BaSm2PtO5 (barium samarium platinum oxide) in P4/mbm, substitutional zirconium impurity at the samarium site (Zr_Sm), at the allowed chemical potentials that minimize its formation energy by r2SCAN with HSE06 band edges => ΔH_f (E_F = E_VBM + E_g/2) 2.23 eV
HfTiO4 (hafnium titanium oxide) in P2/c, interstitial hydrogen atom (H_i), at the allowed chemical potentials that minimize its formation energy by r2SCAN with HSE06 band edges => ΔH_f (E_F = E_VBM + E_g/2) 0.46 eV
Ga2 S1 Si1 in I-42d, substitutional magnesium impurity at the gallium site (Mg_Ga), at the allowed chemical potentials that minimize its formation energy by r2SCAN with HSE06 band edges => ΔH_f (E_F = E_VBM + E_g/2) 1.82 eV
B1 MgSe, substitutional oxygen impurity at the selenium site (O_Se), at the allowed chemical potentials that minimize its formation energy by r2SCAN with HSE06 band edges => ΔH_f (E_F = E_VBM + E_g/2) 1.71 eV
Ba1 Ge1 O6 Te1 in P312, substitutional antimony impurity at the germanium site (Sb_Ge), at the allowed chemical potentials that minimize its formation energy by r2SCAN with HSE06 band edges (remark: further charges may be stable) => ΔH_f (E_F = E_VBM + E_g/2) -0.30 eV
Bi3 O7 Sb1 in P-1, bismuth interstitial (Bi_i), at the allowed chemical potentials that minimize its formation energy by r2SCAN with HSE06 band edges => ΔH_f (E_F = E_VBM + E_g/2) 2.19 eV
Ag1 La3 Se7 Si1 in P63, substitutional zirconium impurity at the lanthanum site (Zr_La), at the allowed chemical potentials that minimize its formation energy by r2SCAN with HSE06 band edges => ΔH_f (E_F = E_VBM + E_g/2) 1.26 eV
AgCuCdSnSe4 in I-4, Sb on Sn's site, in the growth that favours it most by r2SCAN+rVV10 with HSE06 band edges => ΔH_f (E_F = E_VBM + E_g/2) 0.62 eV
CsAgHfTe3 (cesium silver hafnium telluride) in P21/m, substitutional aluminum impurity at the hafnium site (Al_Hf), at the allowed chemical potentials that minimize its formation energy by r2SCAN+rVV10 with HSE06 band edges => ΔH_f (E_F = E_VBM + E_g/2) 0.54 eV
As1 Cd1 P1 Sn1 in I212121, antisite phosphorus on the arsenic sublattice (P_As), at the allowed chemical potentials that minimize its formation energy by r2SCAN+rVV10 with HSE06 band edges => ΔH_f (E_F = E_VBM + E_g/2) 0.01 eV
SrIn2S4 (strontium indium sulfide) in Fddd, substitutional nickel impurity at the indium site (Ni_In), Wyckoff site 32h, x = 0.09, y = 0, z = 0.95, growth conditions giving the lowest defect formation energy by r2SCAN+rVV10 with HSE06 band edges (remark: further charges may be stable) => ΔH_f (E_F = E_VBM + E_g/2) 1.10 eV
Cu2CdSnS4 (copper cadmium tin sulfide) in Pmn21, interstitial hydrogen atom (H_i), at the allowed chemical potentials that minimize its formation energy by r2SCAN with HSE06 band edges (remark: further charges may be stable) => ΔH_f (E_F = E_VBM + E_g/2) 1.38 eV
Mg2 S4 Se1 Zn3 in I-4m2, substitutional aluminum impurity at the zinc site (Al_Zn), 2a site at x = 0, y = 0, z = 0, growth conditions giving the lowest defect formation energy by r2SCAN with HSE06 band edges => ΔH_f (E_F = E_VBM + E_g/2) -0.45 eV
Cd1 Ga4 Sb4 Se1 in R3m, substitutional nitrogen impurity at the selenium site (N_Se), at the allowed chemical potentials that minimize its formation energy by r2SCAN+rVV10 with HSE06 band edges => ΔH_f (E_F = E_VBM + E_g/2) 1.58 eV
SrSnSi3O9 in P-6c2, La on Sr's site, in the growth that favours it most by r2SCAN with HSE06 band edges (remark: further charges may be stable) => ΔH_f (E_F = E_VBM + E_g/2) 0.03 eV
F4 O1 W1 in I4, antisite fluorine on the oxygen sublattice (F_O), at the allowed chemical potentials that minimize its formation energy by r2SCAN+rVV10 with HSE06 band edges (remark: further charges may be stable; Its formation energy is below zero at every Fermi level, so either the crystal takes up this defect in bulk, or a competing phase that would limit it isn't listed) => ΔH_f (E_F = E_VBM + E_g/2) -0.86 eV
rocksaline MgMoN2, nitrogen monovacancy (V_N), at the allowed chemical potentials that minimize its formation energy by r2SCAN with HSE06 band edges => ΔH_f (E_F = E_VBM + E_g/2) 1.53 eV
kyawthuite (BiSbO4) in C2/c, oxygen interstitial (O_i), at the allowed chemical potentials that minimize its formation energy by r2SCAN with HSE06 band edges => ΔH_f (E_F = E_VBM + E_g/2) 3.52 eV
SrHfO3 (strontium hafnium oxide) in Pnma, substitutional lithium impurity at the strontium site (Li_Sr), at the allowed chemical potentials that minimize its formation energy by r2SCAN with HSE06 band edges => ΔH_f (E_F = E_VBM + E_g/2) 0.24 eV
Cu2HgO4 (copper mercury oxide) in I41/a, copper interstitial (Cu_i), equilibrated with the crystal's decomposition phases by r2SCAN with HSE06 band edges (remark: further charges may be stable) => ΔH_f (E_F = E_VBM + E_g/2) 1.57 eV
Mg4ZrN4 (magnesium zirconium nitride) in P-1, antisite zirconium on the magnesium sublattice (Zr_Mg), 2i site at (0.24, 0.55, 0.93), under the growth conditions most favorable for the defect by r2SCAN with HSE06 band edges (remark: further charges may be stable) => ΔH_f (E_F = E_VBM + E_g/2) -0.77 eV
Al4 C2 S1 Se1 in I-4, substitutional silicon impurity at the aluminum site (Si_Al), at the allowed chemical potentials that minimize its formation energy by r2SCAN with HSE06 band edges => ΔH_f (E_F = E_VBM + E_g/2) 0.49 eV
Na4HgP2 (sodium mercury phosphide) in R-3m, mercury interstitial (Hg_i), at the allowed chemical potentials that minimize its formation energy by r2SCAN+rVV10 with HSE06 band edges => ΔH_f (E_F = E_VBM + E_g/2) 0.60 eV
La4Bi2S9 (lanthanum bismuth sulfide) in Pnma, sulfur monovacancy (V_S), Wyckoff position 4c at (0.5, 0.25, 0.61), growth conditions giving the defect its lowest formation energy by r2SCAN+rVV10 with HSE06 band edges (remark: further charges may be stable) => ΔH_f (E_F = E_VBM + E_g/2) 0.89 eV
MgHgZn2Se4 (magnesium mercury zinc selenide) in I-42m, antisite magnesium on the zinc sublattice (Mg_Zn), at the allowed chemical potentials that minimize its formation energy by r2SCAN+rVV10 with HSE06 band edges => ΔH_f (E_F = E_VBM + E_g/2) 0.01 eV
MgHgO2 (magnesium mercury oxide) in R-3m, interstitial hydrogen atom (H_i), equilibrated with the crystal's decomposition phases by r2SCAN with HSE06 band edges (remark: further charges may be stable) => ΔH_f (E_F = E_VBM + E_g/2) 0.89 eV
2H-MoS2 in P63/mmc, Au on Mo's site, in the growth that favours it most by r2SCAN+rVV10 with HSE06 band edges => ΔH_f (E_F = E_VBM + E_g/2) 4.28 eV
HgCd7Te8 (mercury cadmium telluride) in F-43m, cadmium monovacancy (V_Cd), 24g position, fractional coordinates 0.0, 0.25, 0.25, growth environment where the defect forms most readily by r2SCAN+rVV10 with HSE06 band edges => ΔH_f (E_F = E_VBM + E_g/2) 1.13 eV
MgSb2O4 in P42/mbc, F on O's site, site 8h at 0.13 0.4 0, in the growth that favours it most by r2SCAN with HSE06 band edges => ΔH_f (E_F = E_VBM + E_g/2) 0.15 eV
inverse spinel Mg2SnO4 in Imma, Al on Sn's site, in the growth that favours it most by r2SCAN with HSE06 band edges (remark: further charges may be stable) => ΔH_f (E_F = E_VBM + E_g/2) 1.27 eV
tetragonal Cu2CdGeSe4, antisite germanium on the copper sublattice (Ge_Cu), at the allowed chemical potentials that minimize its formation energy by r2SCAN with HSE06 band edges (remark: further charges may be stable) => ΔH_f (E_F = E_VBM + E_g/2) 1.29 eV
orthorhombic Ca2Sn, substitutional boron impurity at the tin site (B_Sn), at the allowed chemical potentials that minimize its formation energy by r2SCAN with HSE06 band edges => ΔH_f (E_F = E_VBM + E_g/2) 1.89 eV